With r2SCAN+rVV10, we obtain for Cs4SnF6 [Imm2, No. 44] a mean atomic volume of 25.8 A^3/atom.
Calculations on Zr4TcOs3 [Im-3m, No. 229] with isotropic Eliashberg theory in r2SCAN yield a T_c obtained from the isotropic Eliashberg equations with the r²SCAN functional of 0.0 K.
Calculations on CuSi2I3 [P-3m1, No. 164] with HSE06+D3 yield a mean atomic volume of 28.3 A^3/atom.
Calculations on cubic Rb2GeF6 [Fm-3m, No. 225] (in the Rb2PdF6 lattice) with r2SCAN+rVV10 yield a theoretical band-gap energy of 7.14 eV.
With DFT (PBEsol), we obtain for TaRu2Al [P4/mmm, No. 123] a lowest optical-branch frequency at the BZ center (negative for an imaginary mode) of 138.3 1/cm, a phonon-limited basal-plane resistivity at 300 K of 8.152 μΩ-cm, a c-axis resistivity due to electron-phonon scattering at 300 K of 25.58 μΩ-cm, a λ_e-ph of 0.189 and a conduction-electron mean free path at 300 K of 34.20 nm.
Calculations on CsAgHgS2 [I-4m2] with r2SCAN meta-GGA yield a density ρ of 6.23 g/cm3, a signed distance to the hull of all other phases (positive above) of 62 meV/atom and an atomisation energy per atom of 2.58 eV/atom.
Calculations on AgMnTiBr6 [P312, No. 149] with r2SCAN+U+rVV10 (remark: the magnetic order is undecided) yield a maximum atomic magnetic moment μ_max of 4.54 μB, a magnetization of 0.00 T and a ferromagnetic stabilization energy relative to the lowest competing magnetic order of 0.0 meV per magnetic atom.
With HSEsol, we obtain for ZnPo [F-43m] a magnetization M of 0.00 μ_B/atom.
With DFT (PBEsol), we obtain for In4P3Bi [I-42m, No. 121] (remark: doubtful: differences from other cells or methods may come from unequal k-meshes, smearings or other settings) an isotropically averaged linear thermal expansion coefficient (TEC) at 300 K of 4.324 ×10⁻⁶ K⁻¹ and a thermodynamic Grüneisen parameter γ_th at 300 K of 0.529.
Calculations on Sr2CoFeO6 [I4/mmm] with r2SCAN+U yield a density ρ of 5.62 g/cm3 and a DOS at E_F of 0.12 per eV per atom.
Calculations on Cs2NiTe4 [Cmcm] with r2SCAN+rVV10 yield a magnetization M of 0.00 μ_B/atom.
Calculations on Ba3CoO3I2 [P-6m2, No. 187] with r2SCAN+U (remark: the magnetic order is undecided) yield a magnetization M of 0.33 μ_B/atom.